{"compound": "tetragonal Ca2ZnN2 (001)/tetragonal Sr3SiO5 (100) junction", "method": "r2SCAN+rVV10", "W_sep [J m⁻²]": 0.847, "d_min (film–substrate) [angstrom]": 2.31, "dipole-induced potential shift at the interface [eV]": 0.125}
{"compound": "Pb2CuCl6 (lead copper chloride)", "space_group": "P2_1/c", "method": "r2SCAN+rVV10", "hull distance [meV per atom]": 13, "E_coh [eV/atom]": 3.25, "D_calc [g/cm^3]": 5.20, "ΔHf (incl. SOC) [eV/atom]": -1.159}
{"compound": "SrCa2Te3 (strontium calcium telluride)", "space_group": "Immm", "system": "vacant calcium site (Va_Ca)", "method": "r2SCAN+rVV10 with HSE06 band edges", "(2-/-) defect level above the top of the valence band [eV]": 0.56, "(2-/-) defect level below the bottom of the conduction band [eV]": 1.77}
{"compound": "Rb2BaCu2H6", "space_group": "C2/m", "method": "hybrid DFT (HSE06)", "calculated Eg [eV]": 2.06}